crystal, symmetry, case, functional, remark, result
hexagonal Sc2O2Se, "P63/mmc, no. 194", -, DFT-r2SCAN, -, E_hull 0.0 meV/atom; cohesive energy 6.48 eV atom⁻¹; theoretical density 4.66 g/cm3
orthorhombic MgCoB4, "Pbam, no. 55", -, DFT-r2SCAN, -, "ħω_p (intraband, unscreened) 2.13 eV; unscreened plasma energy (minimum over polarisation directions) 1.63 eV; lowest plasmon energy 22.73 eV; fraction of incident sunlight absorbed by an opaque specimen 57 %; VLT (10 nm film) 29 %; width of the energy range where the principal components of Re ε differ in sign 0.00 eV"
Ti3SiC2–Ge(111) interface, -, -, r²SCAN with HSE06 band edges, this method failed its lab check, barrier height ΦBn 0.47 eV; barrier height ΦBp 0.18 eV
ZrPd12Cu6, R-3, -, DFT-r2SCAN, -, average Bader volume of Zr 11.9 Å3; average Bader volume of Pd 15.8 Å3; average Bader volume of Cu 11.6 Å3
Ag2HfTe3, C2/m, carriers: electrons, DFT-HSE06, -, smallest HSE06 direct gap between the first and second conduction bands near the band edge (up to 5 eV) 0.28 eV
TaTi2Se6, C2/m, -3.6% biaxial strain in the (001) plane, r²SCAN+D3(BJ), -, a 15.60 Å; b 3.392 Å; c 7.840 Å; theoretical density 6.316 g/cm3; avg. NN distance rNN 2.541 Å; minimum first-shell distance around Ti 2.523 Å
monoclinic CsAsS2, "C2/c, no. 15", -, DFT-HSE06, -, computed smallest direct gap 2.74 eV; computed E_gap with SO coupling 2.72 eV
tetragonal La2PtZn4Ge3, "P-4m2, no. 115", -, DFT-r2SCAN, -, "plasma frequency 3.77 eV; vF,rms 5.47 ×10⁵ m/s; figure of merit ρ0λ 21.1 ×10⁻¹⁶ Ω m²; lowest plasma frequency ωp 2.27 eV; largest principal plasma frequency 4.33 eV; ρ × λ (best axis) 17.1 ×10⁻¹⁶ Ω m²"
tetragonal Os4FeGa5, "P4/mmm, no. 123", "+1.6% equibiaxial strain in (110), other strain components zero", DFT-PBEsol, -, magnetic moment 0.15 μ_B/atom
monoclinic Cu2CoF6, "Cc, no. 9", -, DFT-HSE06, -, largest magnitude of the magnetisation integrated over one Co-centred atomic sphere 2.62 μB; largest magnitude of the magnetisation integrated over one Cu-centred atomic sphere 0.80 μB
trigonal Dy2CF2, "P-3m1, no. 164", -, r²SCAN+rVV10, 4f moments left out, magnetic moment 0.00 μ_B/atom
orthorhombic Au9CuNi2, "Cmmm, no. 65", -, r²SCAN+rVV10, doubtful: it includes the strain energy of another functional's geometry, formation energy from the elements 0.03 eV atom⁻¹
La4IrS3, I4/mmm, -, r²SCAN+rVV10, -, mean imaginary part of the interband dielectric function from 800 to 2500 nm 7.8
RbYO2, R-3m, "Rb on Y's site, in the growth that favours it most", r²SCAN with HSE06 band edges, further charges may be stable, defect formation energy at the valence band maximum (q = -1) 4.05 eV; defect formation energy at the valence band maximum (q = -2) 5.76 eV
orthorhombic MoRu4Al3, "Cmmm, no. 65", ordered Cmmm structure with 33% unlike-atom pairs, PET-MAD-S 1.6 (machine-learned potential), -, energy per atom referenced to the I4/mmm atomic arrangement 25.15 meV/atom
Hf3Si3N8, C2, -, DFT-HSE06, -, computed bandgap 2.94 eV
orthorhombic CuGa2O(SeO3)3, "Pmna, no. 53", -, r²SCAN shifted to the HSE06 gap, -, long-wavelength refractive index 1.82; ε_inf 3.33; refractive index at 589 nm 1.85; optical birefringence (λ → ∞) 0.102; Δn(589 nm) 0.116; Abbe number (νd) 36
1L-MoTe2 supported on HfSiS, -, -, r²SCAN+rVV10, -, unrelaxed W_sep 0.307 J/m²; interlayer distance 3.505 Å; work function Φ of the contact 4.728 eV; VL shift on addition of the two-dimensional layer -0.018 eV
rhombohedral Ga5NAs3P, "R3m, no. 160", -, PET-OMat-S (machine-learned potential), -, "elastic stiffness coefficient c44 35.80 GPa; VRH Poisson's ratio 0.277; theoretical Vickers hardness (Hv, empirical model) 5.491 GPa; polycrystalline P-wave velocity 4.880 km s⁻¹; transverse elastic wave velocity in the polycrystal 2.709 km s⁻¹; elastic Debye temperature θD 327.1 K"
trigonal Rb3Eu(PO4)2, "P-3m1, no. 164", -, DFT-r2SCAN, -, conduction-band density-of-states effective mass 5.2 m_e; effective density of states in the conduction band at 300 K 3e+20 cm⁻³; energy offset of the next same-spin conduction band 4.76 eV; spin splitting between the conduction band edges 3.96 eV; effective mass of a hole (m*h) 5.5 m_e; hole density-of-states effective mass 6.6 m_e
triclinic TaAsO4, "P-1, no. 2", -, DFT-HSE06, -, computed smallest direct gap 4.05 eV; computed E_gap with SO coupling 3.90 eV; computed direct band gap with SOC 3.99 eV
sperrylite (PtAs2), -, -, DFT-r2SCAN, -, mean onsite force constant of the platinum atoms 274 N/m; mean onsite force constant of the arsenic atoms 224 N/m
monoclinic Pb8O5(AsO4)2, "C2/m, no. 12", -, DFT-r2SCAN, -, conduction-band effective mass 0.36 m_e
orthorhombic SrV2O5, "Pmmn, no. 59", 600 K, r²SCAN+U, -, intragrain lattice thermal conductivity along a for a grain size of 100 nm 4.1 W m-1 K-1; κL along b in a single 100 nm grain 3.1 W m-1 K-1; c-axis κph within one 100 nm crystallite 2.0 W m-1 K-1
tetragonal Ba2ZnN2, "I4/mmm, no. 139", -, DFT-r2SCAN, -, conduction-band density-of-states effective mass 1.4 m_e; effective density of states in the conduction band at 300 K 4.3e+19 cm⁻³; E_CB2 − E_CB1 1.23 eV; effective mass of a hole (m*h) 0.96 m_e; hole density-of-states effective mass 2.2 m_e; 300 K effective density of valence-band states NV 8.4e+19 cm⁻³
tetragonal Mg3MnAu4, "P4/mmm, no. 123", -, DFT-r2SCAN, -, formation energy from the elements -0.53 eV atom⁻¹
orthorhombic SrZn2AlGe, "Imm2, no. 44", -, DFT-r2SCAN, -, Re εr at 633 nm wavelength 11; imaginary dielectric function ε2(633 nm) 19
cubic perovskite SrFeO3, Pm-3m, -, DFT-HSE06, -, formation energy from the elements -2.05 eV atom⁻¹
trigonal LaMnSbO6, "P312, no. 149", -, DFT-HSE06, -, computed smallest direct gap 4.41 eV; computed E_gap with SO coupling 4.33 eV
Tl2TiO5, Pnma, -, r²SCANh, -, magnetic moment 0.00 μ_B/atom
monoclinic Mg3Ag2Ga4, "C2/m, no. 12", -, DFT-r2SCAN, -, interband ε2 at 0.5 eV 85; interband ε2 at 0.75 eV 63; interband ε2 at 1 eV 52; interband ε2 at 1.25 eV 38; interband ε2 at 1.5 eV 32; interband ε2 at 2 eV 32
orthorhombic ZrMoS4, "Pmmn, no. 59", -, BEEF-vdW, -, N(E) within ~0.4 eV of EF 0.583 states/eV per atom